At the HSE06 hybrid DFT level, MnAl2Te4 [I-42m] (+3.38% shear strain between [001] and [110]) shows a max. Γ phonon freq. (computed cell) of 372.4 cm^-1, a largest single-site spin moment (m_max) of 4.609 μB, an elastic strain energy of 1.995 meV/atom and a τ_shear of 0.589 GPa.
According to SevenNet-0 (machine-learned potential), tetragonal C1 Cr1 Fe2 Ga1 [P4/mmm] has a max. Γ phonon freq. (computed cell) of 624.2 cm^-1.
At the r2SCAN meta-GGA level, orthorhombic B2 Ga2 Ta3 [Immm] (remark: doubtful) shows a max. Γ phonon freq. (computed cell) of 851.7 cm^-1.